First-principles data

[r2SCAN+rVV10] tetragonal Nb5Si3 (110)/rhombohedral Bi (01-12) interface: work of separation = 2.37 J/m², shortest distance across = 2.69 Å, contact potential = -0.0528 eV